DFT results

| crystal | space group | method | CIELAB lightness L* | CIELAB a* | colour coordinate b* | CIE 1976 a,b chroma |
|---|---|---|---|---|---|---|
| Ti3Ge | Pm-3m | DFT-r2SCAN | 77 | -3 | -2 | 4 |
| Mg-Hf-In compound Mg₂HfIn₃ | No. 65 | DFT-r2SCAN | 82 | 2 | -1 | 3 |
| Hf-Zr-Pd compound Hf₄ZrPd | No. 123 | DFT-r2SCAN | 79 | 2 | 4 | 5 |
| MnNiRhSn | I-4m2 | DFT-r2SCAN | 73 | -4 | 5 | 6 |
| ScCu₂As₂ (scandium copper arsenide) | No. 164 | DFT-r2SCAN | 65 | 8 | -6 | 10 |
| Y-In compound Y₂In | No. 194 | DFT-r2SCAN | 73 | 3 | 4 | 5 |
| Ca-Pd-Cu compound Ca₄PdCu | No. 15 | DFT-r2SCAN | 87 | -6 | 19 | 20 |
| MgPdCu2 | P4/mmm | DFT-r2SCAN | 84 | 3 | 7 | 8 |
| Sc4Mg5Zr | P4/mmm | DFT-r2SCAN | 82 | -4 | 2 | 5 |
| Y-Ta-Co compound YTaCo₂ | No. 123 | DFT-r2SCAN | 77 | 0.00 | 2 | 2 |
| Sc-In-Sn compound ScInSn₂ | No. 123 | DFT-r2SCAN | 86 | 0.00 | 3 | 3 |
| LaInGe (lanthanum indium germanide) | No. 156 | DFT-r2SCAN | 75 | 0.00 | -1 | 1 |
| WRh3Zn2 | P4/mmm | DFT-r2SCAN | 82 | -2 | 5 | 6 |
| Sr-Ni-Rh-Sn compound Sr₂NiRhSn₄ | No. 38 | DFT-r2SCAN | 70 | 1 | -3 | 3 |
| La-Au-Ga-Al compound LaAu₂GaAl | No. 119 | DFT-r2SCAN | 80 | 0.00 | 7 | 7 |
| LaC | C2/m | DFT-r2SCAN | 72 | 0.00 | 2 | 2 |
| Ca-Au-Ga compound Ca₃Au₄Ga₇ | No. 12 | DFT-r2SCAN | 87 | -1 | 4 | 4 |
| Zr2SbSe6 | C2/m | r2SCAN+rVV10 | 62 | 1 | -4 | 4 |
| Ta2V3Ir | P63/mmc | DFT-r2SCAN | 82 | -2 | 2 | 2 |
| CaRu₂GeN | No. 63 | DFT-r2SCAN | 78 | 0.00 | 3 | 3 |
| Y4RuIr3 | P4/mmm | DFT-r2SCAN | 74 | 7 | 15 | 17 |
| ZrNiZn2 | Cmcm | DFT-r2SCAN | 80 | -1 | 0.00 | 1 |
| Y-Ir-Zn-Al compound Y₂Ir₂ZnAl | No. 72 | DFT-r2SCAN | 79 | 4 | 1 | 4 |
| Ni-Au-In compound Ni₂AuIn | No. 225 | DFT-r2SCAN | 73 | 5 | 3 | 6 |
| Ta-Ru-Pt compound Ta₂RuPt | No. 123 | DFT-r2SCAN | 79 | -4 | -2 | 4 |
| sodium nitride | No. 191 | DFT-r2SCAN | 55 | 10 | -19 | 22 |
| Mg-Rh-Sn compound Mg₃Rh₂Sn₂ | No. 166 | DFT-r2SCAN | 76 | 1 | 0.00 | 1 |
| Ba-Ca-Mg compound Ba₂CaMg₉ | No. 166 | DFT-r2SCAN | 85 | 1 | 0.00 | 1 |
| Sc-Pd-Sn compound Sc₂PdSn | No. 11 | DFT-r2SCAN | 76 | 2 | 8 | 9 |
| Ca2Ag2Ga | Immm | DFT-r2SCAN | 87 | -2 | 6 | 7 |
| BaCu2Sn | R-3m | DFT-r2SCAN | 74 | 4 | 7 | 9 |
| Y-Sc-Pd compound Y₃ScPd₁₂ | No. 123 | DFT-r2SCAN | 77 | -1 | -8 | 8 |